Computed values

HSE06+SOC run on InGaSb (In content 43.75%)/InAlSb (In content 18.75%) heterostructure on a (001) AlSb substrate finished: conduction band offset ΔEc (positive if lower in the first layer) = 0.668 eV, valence band offset ΔEv (positive if lower in the second layer) = 0.429 eV, calculated Eg(first layer) = 0.300 eV, calculated Eg(second layer) = 1.40 eV
a dielectric-dependent hybrid+SOC run on β-(Al₀.₂₅Ga₀.₇₅)₂O₃/β-Al₀.₇₅In₀.₅Ga₀.₇₅O₃ heterostructure on a (001) β-Ga₂O₃ substrate finished: conduction band offset ΔEc (positive if lower in the first layer) = -0.311 eV, calculated Eg(first layer) = 5.391 eV, calculated Eg(second layer) = 4.990 eV
HSE06+SOC run on In0.3125Ga0.6875As0.375Sb0.625/In0.1875Al0.6875Ga0.125As0.125Sb0.875 on InAs(001) finished: conduction band offset ΔEc (positive if lower in the first layer) = 0.866 eV, valence band offset ΔEv (positive if lower in the second layer) = 0.168 eV, calculated Eg(first layer) = 0.308 eV, calculated Eg(second layer) = 1.34 eV
HSE06+SOC run on GaAs0.375Sb0.625/In0.375Al0.3125Ga0.3125As on GaAs0.375Sb0.625(001) finished: conduction band offset ΔEc (positive if lower in the first layer) = -0.162 eV, valence band offset ΔEv (positive if lower in the second layer) = 0.562 eV, calculated Eg(first layer) = 0.616 eV, calculated Eg(second layer) = 1.02 eV
a dielectric-dependent hybrid+SOC run on β-(Al₀.₁₂₅Ga₀.₈₇₅)₂O₃/β-AlIn₀.₅Ga₀.₅O₃ heterostructure on a (001) β-AlIn₀.₅Ga₀.₅O₃ substrate finished: conduction band offset ΔEc (positive if lower in the first layer) = 0.0330 eV, calculated Eg(first layer) = 5.05 eV, calculated Eg(second layer) = 5.13 eV
HSE06+SOC run on InAs/GaSb on InAs(110) finished: conduction band offset ΔEc (positive if lower in the first layer) = 0.948 eV, valence band offset ΔEv (positive if lower in the second layer) = -0.629 eV, calculated Eg(first layer) = 0.300 eV, calculated Eg(second layer) = 0.619 eV; vs measured: the interface of GaSb with InAs: valence band offset 0.5 eV (GaSb's edge is the higher); the interface of InAs with GaSb: conduction band offset 0.88 eV (GaSb's edge is the higher, 300 K)
a dielectric-dependent hybrid+SOC run on PbZrO₃/LaScO₃ heterostructure on a (001) PbZrO₃ substrate (remark: this method failed a lab check: barrier for electrons) finished: conduction band offset ΔEc (positive if lower in the first layer) = 1.789 eV
a dielectric-dependent hybrid+SOC run on BiInO3/K0.5Ag0.5NbO3 on NdScO3(001) (remark: this method failed a lab check: barrier for electrons) finished: conduction band offset ΔEc (positive if lower in the first layer) = -1.084 eV
HSE06+SOC run on InP/In₀.₆₂₅Ga₀.₃₇₅As₀.₅P₀.₅ heterostructure on a (001) InP substrate finished: conduction band offset ΔEc (positive if lower in the first layer) = -0.126 eV, valence band offset ΔEv (positive if lower in the second layer) = -0.278 eV, calculated Eg(first layer) = 1.384 eV, calculated Eg(second layer) = 0.980 eV
HSE06+SOC run on InGaSb (In content 18.75%)/In₀.₀₆₂₅Al₀.₉₃₇₅As₀.₁₈₇₅Sb₀.₈₁₂₅ heterostructure on a (001) GaSb substrate finished: conduction band offset ΔEc (positive if lower in the first layer) = 0.439 eV, valence band offset ΔEv (positive if lower in the second layer) = 0.587 eV, calculated Eg(first layer) = 0.425 eV, calculated Eg(second layer) = 1.45 eV
HSE06+SOC run on SiGe (Ge content 46.875%)/Si heterostructure on a (001) Si₀.₅Ge₀.₅ substrate finished: conduction band offset ΔEc (positive if lower in the first layer) = -0.407 eV, valence band offset ΔEv (positive if lower in the second layer) = 0.244 eV, calculated Eg(first layer) = 0.955 eV, calculated Eg(second layer) = 0.793 eV
HSE06+SOC run on MgS/Cd0.25Mg0.75S on GaAs(001) finished: conduction band offset ΔEc (positive if lower in the first layer) = -0.510 eV, valence band offset ΔEv (positive if lower in the second layer) = -0.319 eV, calculated Eg(first layer) = 4.534 eV, calculated Eg(second layer) = 3.705 eV
HSE06+SOC run on InP/In0.625Al0.375As0.5P0.5 on InP(110) finished: conduction band offset ΔEc (positive if lower in the first layer) = 0.224 eV, valence band offset ΔEv (positive if lower in the second layer) = -0.0795 eV, calculated Eg(first layer) = 1.38 eV, calculated Eg(second layer) = 1.53 eV
HSE06+SOC run on ZnSTe (Te content 6.25%)/AlP heterostructure on a (110) Al₀.₉₃₇₅Ga₀.₀₆₂₅P substrate (remark: this method failed a lab check: barrier for electrons) finished: conduction band offset ΔEc (positive if lower in the first layer) = -0.295 eV
HSE06+SOC run on InAs/In₀.₆₈₇₅Ga₀.₃₁₂₅As₀.₅₆₂₅Sb₀.₄₃₇₅ heterostructure on a (001) GaSb substrate finished: conduction band offset ΔEc (positive if lower in the first layer) = 0.269 eV, valence band offset ΔEv (positive if lower in the second layer) = -0.354 eV, calculated Eg(first layer) = 0.263 eV, calculated Eg(second layer) = 0.178 eV
HSE06+SOC run on In₀.₀₆₂₅Ga₀.₉₃₇₅As₀.₆₈₇₅Sb₀.₃₁₂₅/InAlAs (In content 62.5%) heterostructure on a (001) InP substrate finished: conduction band offset ΔEc (positive if lower in the first layer) = 0.0517 eV, valence band offset ΔEv (positive if lower in the second layer) = 0.492 eV, calculated Eg(first layer) = 0.605 eV, calculated Eg(second layer) = 1.15 eV